First-principles data

According to r²SCAN, HgAl2Te4 (C2/m) has a magnetic moment of 0.00 μB/formula unit. At the optB88-vdW level, Ba2LaRuO6 (barium lanthanum ruthenium oxide) (P-1) (remark: another spin order may be lower) shows a magnetic moment of 3.0 μB/formula unit. At the r²SCAN+rVV10 level, CsAuIn4 (P4/nmm) shows a magnetic moment of 0.00 μB/formula unit. At the HSE level, RuFe$_3$Cd$_4$ (P4/mmm, no. 123) (remark: doubtful: the cell isn't fully relaxed; another spin order may be lower) shows a magnetic moment of 10.19 μB/formula unit. At the GGA-PBEsol level, MnFe3 (Cmmm) (remark: another spin order may be lower) shows a magnetic moment of 7.22 μB/formula unit. At the r²SCAN level, Cs2K2Fe3O6 (C2/m) shows a magnetic moment of 0.00 μB/formula unit. According to r²SCAN, L10 FeNi has a magnetic moment of 3.42 μB/formula unit. At the r²SCAN level, InSi$_{24}$As$_8$ (P$\bar{3}$m1, no. 164) shows a magnetic moment of 0.00 μB/formula unit. At the r²SCAN level, Be$_{15}$AlC$_8$ (F$\bar{4}$3m, no. 216) shows a magnetic moment of 0.00 μB/formula unit. At the r²SCAN+U+rVV10 level, KMoH$_2$Br$_8$ (P$\bar{1}$, no. 2) shows a magnetic moment of 1.00 μB/formula unit. At the r²SCAN+rVV10 level, HgPt3S4 (P21/c) shows a magnetic moment of 0.00 μB/formula unit. At the GGA-PBE level, Cu4O3 (I41/amd) (remark: in its own antiferromagnetic order) shows a magnetic moment of 0.00 μB/formula unit.